[PET-OMAD-S (machine-learned potential)] Sr2SH2 [P-3m1]: lowest zone-center optical phonon frequency (negative if imaginary) = 98.21 cm-1
[HSE] K2TeS2 [Cmc21], on the lattice of Rb2TeS2: lowest zone-center optical phonon frequency (negative if imaginary) = 27.18 cm-1
[GGA-PBEsol] Ca4NPTe [Cmcm]: lowest zone-center optical phonon frequency (negative if imaginary) = -29.20 cm-1
[SevenNet-0 (machine-learned potential)] CsCrTe2 [R-3m]: lowest zone-center optical phonon frequency (negative if imaginary) = 37.79 cm-1
[MACE-MPA-0 (machine-learned potential)] NaPd2H [Fd-3m]: lowest zone-center optical phonon frequency (negative if imaginary) = 34.38 cm-1
[r²SCAN] NiSi2P3 [Imm2], uniaxially strained by +1% along [100]: lowest zone-center optical phonon frequency (negative if imaginary) = 142.0 cm-1
[MACE-MPA-0 (machine-learned potential)] ZnAl4As4Se [R3m]: lowest zone-center optical phonon frequency (negative if imaginary) = 47.01 cm-1
[r²SCAN] LaCoP [I41md], +1.6% biaxial strain in the (001) plane, other dimensions held: lowest zone-center optical phonon frequency (negative if imaginary) = 75.64 cm-1